Computed values

When tetragonal CuBO2 (I-42d) is calculated with r2SCAN meta-GGA, the computed min. direct gap is 1.28 eV.